Simulation summary

As measured, unstrained CdS (hexagonal, P63mc) has a band gap of 2.42 eV. We ran B3PW91 on wurtzite CdS (P63mc) (+1.5% biaxial strain in the (11-20) plane) and found that its calculated E$_{g}$^dir is 2.187 eV.

When PbVO$_{2}$ (#166) is calculated with MACE-MPA-0 (machine-learned potential), the atomic volume is 15.0 Å³ per atom.

We ran r²SCAN+rVV10 on NdKS$_{2}$ (#166) and found that its DOS effective mass m$_{d}$* of the conduction band is 1.4 m₀, its electron effective density of states (Nc) at 300 K is 4.1e+19 cm^-3, its ΔE to next CB is 2.48 eV, its effective mass of holes is 0.93 m₀, its density of states effective mass of holes is 1.7 m₀ and its N$_{V}$ (300 K) is 5.7e+19 cm^-3.

When Al$_{3}$GdPb$_{2}$O$_{8}$ (#224) is calculated with r²SCAN, the EFG tensor eigenvalue V$_{zz}$ for Pb is -42.0 ×10²¹ V/m², the Pb quadrupolar asymmetry parameter η$_{Q}$ is 0.00, the EFG tensor eigenvalue V$_{zz}$ for Gd is -18.8 ×10²¹ V/m², the Gd quadrupolar asymmetry parameter η$_{Q}$ is 0.00, the Gd quadrupolar coupling constant C$_{Q}$ (absolute value) is 579 MHz and the highest ν$_{NQR}$(Gd) is 289 MHz.

When Ge7Si9 (P1) is calculated with r²SCAN, the elastic constant C$_{24}$ is -0.1 GPa, the elastic constant C$_{25}$ is 0.0 GPa, the elastic constant C$_{26}$ is -0.1 GPa, the elastic constant C$_{34}$ is -13.3 GPa, the elastic constant C$_{35}$ is 0.0 GPa and the elastic constant C$_{36}$ is 0.0 GPa.

We ran r²SCAN+rVV10 on CdZnTeSe (P3m1) and found that its DOS effective mass m$_{d}$* of the conduction band is 0.10 m₀, its electron effective density of states (Nc) at 300 K is 8e+17 cm^-3, its ΔE to next CB is 2.19 eV, its effective mass of holes is 0.75 m₀, its density of states effective mass of holes is 1.4 m₀ and its N$_{V}$ (300 K) is 4.2e+19 cm^-3.

When BaCaZn2In2 (P-3m1) is calculated with r²SCAN, the Ca quadrupolar coupling constant C$_{Q}$ (absolute value) is 0.895 MHz, the highest ν$_{NQR}$(Ca) is 0.192 MHz, the EFG tensor eigenvalue V$_{zz}$ for Zn is 5.13 ×10²¹ V/m², the Zn quadrupolar asymmetry parameter η$_{Q}$ is 0.00, the Zn quadrupolar coupling constant C$_{Q}$ (absolute value) is 15.1 MHz and the highest ν$_{NQR}$(Zn) is 4.54 MHz.

When V$_{2}$In$_{2}$O$_{7}$ (#12) is calculated with r²SCAN, the largest single-site spin moment (m$_{max}$) is 0.836 μB.

We ran r²SCAN on TiP$_{2}$S$_{6}$ (#43) and found that its highest linear electro-optical (Pockels) coefficient is 9.55 pm/V, its (n³r)_max is 158 pm/V and its largest electro-optic n³r normalised to the permittivity along the field is 12.6 pm/V.

When a vacant O site in Mg$_{2}$SeO$_{3}$F$_{2}$ (#62) (Wyckoff site 4c, atomic coordinates 0.16, 0.25, 0.1) is calculated with r²SCAN with HSE06 band edges (remark: further charges may be stable), the zero-phonon line for electron capture in charge state +1 is 4.20 eV, the relaxation energy E$_{rel}$ (electron capture, initial charge +1) is 1.36 eV, the ⟨ħω⟩ (e⁻ capture, initial q = +1) is 63 meV, the S (Huang–Rhys, lower bound) for e⁻ capture at q = +1 is 21.7, the classical energy barrier to non-radiative electron capture by the defect in charge state +1 is 1.48 eV and the peak photon energy emitted if electron capture by the +1 charge state is radiative is 2.84 eV.

When AgK$_{5}$I$_{4}$ (#139) is calculated with r²SCAN+rVV10 shifted to the HSE06 gap, the calculated blueshift of the absorption onset from the bandgap is 0.32 eV, the E$_{onset}$ (direct absorption, α = 10/μm) is 2.43 eV, the α$_{dir}$(589 nm) is 0.00 per μm and the ideal solar cell efficiency for a 0.5 μm thick absorber with direct absorption only is 12.3 %.

When lithium orthogermanate (#63) (absolute temperature 300 K) is calculated with r²SCAN, the 50% quantile of the κ$_{L}$-weighted phonon frequency distribution is 85 cm^-1 and the 90% quantile of the κ$_{L}$-weighted phonon frequency distribution is 238 cm^-1.

When Fe3Ni3Al2 (Pmmm) is calculated with r²SCAN, the orbital-resolved DOS at E$_{F}$ for Fe 3d (eV⁻¹ per Fe atom) is 0.70, the orbital-resolved DOS at E$_{F}$ for Ni 3d (eV⁻¹ per Ni atom) is 0.70 and the orbital-resolved DOS at E$_{F}$ for Al 3p (eV⁻¹ per Al atom) is 0.24.

We ran HSE06 + spin-orbit coupling on holes in B6As (R-3m) and found that its Seebeck coefficient S at T = 600 K and doping concentration 1e+18 cm⁻³ is 572 μV/K, its Seebeck coefficient S at T = 600 K and doping concentration 1e+19 cm⁻³ is 379 μV/K, its Seebeck coefficient S at T = 600 K and doping concentration 1e+20 cm⁻³ is 227 μV/K and its Seebeck coefficient S at T = 600 K and doping concentration 1e+21 cm⁻³ is 165 μV/K.

We ran r²SCAN on Mn2NF (Cm) and found that its site magnetic moment (max.) is 3.84 μB, its J$_{s}$ is 0.00 T, its spin polarization ratio at the Fermi energy (absolute value) is 0.00 % and its FM stabilisation energy against the most favourable competing order is -423.2 meV per magnetic atom.

When substitutional F on the O site in ditin(II) oxide sulfate (#114) (8e position (0.15, 0.32, 0.44), grown under conditions most conducive to this defect) is calculated with r²SCAN with HSE06 band edges, the E$_{f}$(q = +1, E$_{F}$ = E$_{VBM}$) is -0.53 eV and the E$_{f}$(q = -1, E$_{F}$ = E$_{VBM}$) is 2.83 eV.